First-principles data

* MAX-phase niobium gallium carbide, Ga_Nb + Nb_Ga antisite pair, charge: 0: r2SCAN site-exchange energy for two neighboring atoms 3.60 eV
* Al1 Ga5 Sc4 in P4/m, neutral Ga vacancy (4-fold site), 30-atom cell, from the pure elements: r2SCAN E_f 2.0 eV
* Ge1 Ho1 Rb1 S3 in P21/m: r²SCAN+rVV10 shifted to the HSE06 gap (remark: 4f levels left out) computed absorption onset energy minus bandgap 0.12 eV, E_onset (direct absorption, α = 10/μm) 2.64 eV, α at 589 nm (direct transitions only) 4.2 per μm, ideal solar cell efficiency η (thickness L = 0.5 μm, direct absorption) 22.6 %
* Co8 Hf3 Zn1 in R3m: r2SCAN nearest-neighbour Co–Co distance 2.40 Å, shortest Hf–Co distance 2.73 Å, shortest Co–Zn distance 2.76 Å
* La3 Mg4 Sr1 in Pmmm: r2SCAN energy width ΔE of the hyperbolic window 0.00 eV, average interband ε₂ between 800 and 2500 nm 34
* Au3 Cl3 Cs3 K1 Rb2 in Cm: PBEsol static dielectric constant κ 6
* Ag1 Ba1 Sb1 in P-6m2: r²SCAN+rVV10 E above hull 11 meV per atom, cohesive energy of the solid 3.64 eV/atom, volumetric mass density 6.50 g/cm3, SOC-corrected formation energy -0.915 eV/atom
* O8 Sc1 Se2 V1 in P21/c, native vanadium interstitial: DD-RSH-CAM trap level Et − Ev (4+/2+) 1.07 eV, trap depth Ec − Et (4+/2+) 4.68 eV, trap level Et − Ev (2+/-) 3.30 eV, trap depth Ec − Et (2+/-) 2.45 eV